First-principles data

At the r2SCAN meta-GGA level, Ge1 Mg4 S6 (space group Cc, No. 9) shows a Pugh ratio (K/G) of 1.92, a speed of longitudinal sound waves of 5.16 km/s, a transverse speed of sound of 2.86 km/s, a Debye-averaged speed of sound of 3.19 km/s, a θ_D of 338 K and a κ_ph,min of 0.77 W/m-K. In the lab, K1 O2 (phase not stated) shows a Debye temperature of 208 K (14 to 20 K, calorimetric, from T^3 term of fit with added T^-2 term, translational modes only, above magnetic transitions). At the r2SCAN meta-GGA level, K1 O2 (space group P2₁/c, No. 14) shows a Pugh ratio (K/G) of 2.05, a speed of longitudinal sound waves of 4.34 km/s, a transverse speed of sound of 2.36 km/s, a Debye-averaged speed of sound of 2.63 km/s, a θ_D of 306 K and a κ_ph,min of 0.77 W/m-K.